First-principles data

CeY2In3 (P4/mmm) by PBEsol+U -> cell volume 153.5 Å³, number of atoms in the cell 6
Sc6SiTe3S2 (C2/m) by r2SCAN meta-GGA -> unit-cell volume (Z = 2) 525.8 Å³
CdAuGa (Pnma) by r2SCAN meta-GGA -> unit cell volume (Z = 4) 228.6 Å³
wulfenite (PbMoO4) (I41/a) by B3LYP -> unit cell volume (24 atoms) 376.8 Å³
BaPd2P4 (I4/mmm) by DFT (PBEsol) -> unit-cell volume 272.0 Å³, number of formula units Z 2, volume per atom 19.43 Å³
Ti3NiAl3Si2 (P-62m) by r2SCAN meta-GGA -> unit cell volume (9 atoms) 130.8 Å³
PbCrF6 (Fm-3m) by SCAN+rVV10 -> cell volume (Z = 4) 612.4 Å³
Na3MgSbO5 (C2/m) by r2SCAN meta-GGA -> unit cell volume (40 atoms) 453.2 Å³
RbFeZr2O6 (Amm2) by PET-OMat-S (machine-learned potential) (remark: not the ground state) -> conventional cell volume (Z = 2) 293.4 Å³, volume per atom 14.67 Å³
C10H9AgF3N3O3S (P-1) by r2SCAN+rVV10 -> volume of the unit cell 650.4 Å³, number of atoms in the cell 60
Ti2VPt (Fm-3m) by DFT (PBEsol) -> unit cell volume 234.2 Å³, number of atoms in the cell 16
Zn2GeS4 (I-42m) by r2SCAN meta-GGA -> unit cell volume 297.8 Å³, number of atoms in the cell 14, volume per atom 21.27 Å³
Pd5NiTe6 (P-3m1) by DFT-LDA -> volume of the unit cell 241.0 Å³, number of atoms in the cell 12, volume per atom 20.08 Å³
BaSr3Mg2P4 (Cm) by r2SCAN meta-GGA -> cell volume 558.2 Å³, number of formula units Z 2
Mg2Al2O5 (P-1) by r2SCAN meta-GGA -> unit cell volume 333.4 Å³, number of atoms in the cell 36
CdZn5O6 (Pmm2) by DFT (PBEsol) -> volume of the conventional unit cell (Z = 1) 148.5 Å³
Pb5Sn2Se7 (C2/m) by MACE-MPA-0 (machine-learned potential) -> unit cell volume (Z = 2) 825.7 Å³
La3Pd4Zn4 (C2/m) by r2SCAN meta-GGA -> volume of the conventional unit cell (22 atoms) 467.7 Å³, volume per atom 21.26 Å³
C9H6FNO3Te (P-1) by rVV10 -> unit cell volume 456.1 Å³, number of atoms in the cell 42
B1 PbS by DFT (PBEsol) -> volume of the unit cell (8 atoms) 205.6 Å³
Hf5PtZn4 (P4/mmm) by DFT (PBEsol) -> unit cell volume 173.9 Å³, number of atoms in the cell 10
Ba3TiTc2O9 (P-3m1) by r2SCAN meta-GGA -> conventional cell volume 194.7 Å³, number of formula units Z 1
L12-ordered CoPt3 by r2SCAN meta-GGA -> cell volume 58.00 Å³, number of atoms in the cell 4
PdPt3 (Pm-3m) by r2SCAN meta-GGA -> unit cell volume (4 atoms) 60.61 Å³